Calculated properties

AlFeY₂O₆ in P2₁/c, 300 K by r²SCAN+U => phonon thermal conductivity along the a axis 7.6 W/m·K, b-axis lattice thermal conductivity 6.9 W/m·K, c-axis lattice thermal conductivity 7.9 W/m·K
Ba6ZrS8 in Fm-3m by PBEsol => average electron effective mass 0.57 m0
Ti₂GaC(0001) covered by LaNi₂(111) by r²SCAN+rVV10 => ideal work of separation 2.96 J m⁻², smallest cross-interface atomic separation 2.43 Å, CPD -1.25 eV
C3H9F6N3O2V2 in P2221, (010) surface, ending in 2 H over HC2 (out of H4C2), half a plane of H, half a plane of N, half a plane of H, 2 N, 3 H (out of H4C2), 2 F, C and 2 F, from the bulk band edges by HSE06 => surface electron affinity χ 0.68 eV
Y3RhGa3Si2 in P-62m by r2SCAN => ωp 2.88 eV, vF,rms 5.24 ×10⁵ m/s, product of electrical resistivity ρ and carrier mean free path λ 32.1 ×10⁻¹⁶ Ω m², minimum plasma frequency 2.72 eV, highest plasma frequency ωp in any direction 3.18 eV, ρλ along the most favorable axis 23.4 ×10⁻¹⁶ Ω m²
Sr₂NO₆H₃ in P6̄2m by r²SCAN shifted to the HSE06 gap => ordinary refractive index at 589 nm 1.71, real part of the refractive index for E ∥ c at 589 nm 1.57
Cu3ZnV4O14 in P1 by r2SCAN => energy above hull (E_hull) 2 meV/atom, cohesive energy Ec 5.23 eV atom⁻¹, crystallographic density Dx 3.89 g/cm3
cristobalite-like GeSe₂ in I4̄2d by r²SCAN+rVV10 (remark: without LO-TO splitting) => top zone-centre optical mode 296 1/cm
Mn₄CoO₈ in C2/m by r²SCAN+U => saturation magnetic polarisation Js 1.19 T
SnLa₂O₂S₃ in Pnma, (001)-oriented surface, a half layer of La₄S₆ termination above Sn, from the bulk band edges by r2SCAN => surface ionization potential 4.98 eV
ReSe₂Cl₁₂ in Fdd2 by r²SCAN+rVV10 => mean atoms-in-molecules (AIM) basin volume for Re 13.3 Å^3, mean atoms-in-molecules (AIM) basin volume for Se 14.4 Å^3, mean atoms-in-molecules (AIM) basin volume for Cl 28.1 Å^3
beta-LaSc₃B₄O₁₂, (112̄3)-oriented surface, O termination above 2 O and B, from the bulk band edges by HSE06 => surface ionization potential 7.30 eV
CaAu11Si in C2/m by r2SCAN => unscreened free-carrier plasma energy ħω_p 4.96 eV, lowest bare plasma energy over all polarisations 4.73 eV, plasmonic quality factor −ε1/ε2 at 633 nm 0.93, opaque-surface solar absorptance α_sol 30 %, luminous transmittance of a 10 nm thick film 35 %, spectral width of the indefinite-permittivity range 0.00 eV
Mn₃Cs₂S₄ in Ibam by r²SCAN+rVV10 => rms vibrational amplitude of Cs in the a direction at 298 K 0.136 Å, Cs rms displacement from equilibrium along b, ⟨u_b²⟩^(1/2), at 298 K 0.130 Å, Cs c-axis RMS displacement at 298 K 0.132 Å, rms vibrational amplitude of Mn in the a direction at 298 K 0.104 Å, Mn rms displacement from equilibrium along b, ⟨u_b²⟩^(1/2), at 298 K 0.107 Å, Mn c-axis RMS displacement at 298 K 0.114 Å
Zn2GeSiAs4 in I-4, (001) surface, ending in half a plane of As over ZnSi and, on the other side, ending in half a plane of As over ZnGe by r2SCAN => mean surface excess energy per unit area 0.92 J m⁻², lowest empty surface level below the bottom of the conduction band 0.30 eV, directionally averaged mean tensile surface stress f 1.0 N/m
Ni₂GdSiH in Cmcm by HSE06 => calculated Eg 0.00 eV